compound	symmetry	system	functional	computed band gap Eg [eV]	lab value
tetragonal RbTlCu₂Ge₂S₆	No. 103	-	HSE06	2.84	-
β-MoGe2	I4/mmm	+1.6% uniaxial strain along [001], other dimensions held	HSE06	0.00	unstrained MoGe2 (phase not stated): band gap = 0 eV (metallic, no gap)
CsTl2BiBr6	R3	-	r2SCAN+rVV10	3.36	-
monoclinic Na₅NbO₅	No. 15	-	HSE06	4.18	-
Tl2Ti2O5	C2/m	-	HSE06	3.33	-
Ba2PtF6	Cmce	-	HSE06	4.66	-
tetragonal CaPtGe₂Si	No. 107	-	r²SCAN	0.00	-
triclinic La₈Si₅ON₁₄	No. 2	-	HSE06	3.40	-
rhombohedral LaY₂Mg	No. 166	-	r²SCAN	0.00	-
monoclinic ScBi₃Al₂O₉	No. 12	-	HISS	3.21	-
tetragonal Si₃ZrO₈	No. 111	-	HSE06	5.57	-
tetragonal Zr₄TiN₅(110)	No. 87	20.1 Å thick layer	r2SCAN+SOC	0.00	-